Calculated properties

According to DFT (r2SCAN), Y2Pt3AgGe4 [P-4m2] has an electric field gradient (EFG) V$_{zz}$ at yttrium nuclei of 2.67 ×10²¹ V/m², an EFG asymmetry (Y) of 0.34 and an EFG asymmetry (Ag) of 0.00.

At the DFT (r2SCAN) level, Ti$_{2}$Fe$_{21}$B$_{6}$ [Fm$\bar{3}$m] shows an electric field gradient (EFG) V$_{zz}$ at titanium nuclei of 0.00 ×10²¹ V/m², an electric field gradient (EFG) V$_{zz}$ at boron nuclei of 0.39 ×10²¹ V/m², an EFG asymmetry (B) of 0.00, a magnitude of the B quadrupole coupling constant of 0.383 MHz and a B NQR frequency ν$_{NQR}$ (highest line) of 0.191 MHz.

At the DFT (r2SCAN) level, TlAgNpS3 [Cmcm] shows an electric field gradient (EFG) V$_{zz}$ at thallium nuclei of -5.19 ×10²¹ V/m², an EFG asymmetry (Tl) of 0.01, an electric field gradient (EFG) V$_{zz}$ at silver nuclei of -7.31 ×10²¹ V/m² and an EFG asymmetry (Ag) of 0.02.

At the DFT (r2SCAN) level, Rh4Zn2GaGe [P4/mmm] shows an electric field gradient (EFG) V$_{zz}$ at rhodium nuclei of 1.24 ×10²¹ V/m², an EFG asymmetry (Rh) of 0.82, an electric field gradient (EFG) V$_{zz}$ at gallium nuclei of -0.23 ×10²¹ V/m², an EFG asymmetry (Ga) of 0.00, a magnitude of the Ga quadrupole coupling constant of 0.953 MHz and a Ga NQR frequency ν$_{NQR}$ (highest line) of 0.477 MHz.